Calculated properties

Formula; Space group; Theory; Result
In₅AgS₈; F4̄3m; HISS; "cell volume V 1263 Å³; number of formula units Z 4"
In₄LiI₅; R3̄m; PET-OMat-S (machine-learned potential); "cell volume V (hexagonal axes, 30 atoms) 1201 Å³; volume per atom 40.04 Å³"
CaBi₃S₆; P2₁/m; r²SCAN+rVV10; cell volume V (20 atoms) 501.8 Å³
CdHgCl₄; P4̄m2; PBE+D3(BJ); "cell volume V 157.8 Å³; number of formula units Z 1"